{"formula": "PdSi2", "sg": "#139", "xc": "PET-MAD-S 1.6 (machine-learned potential)", "remark": "doubtful: it relaxed to a cell whose proportions differ from the given one's by over 8%", "energy relative to the C2/m structure [meV/atom]": 178.7}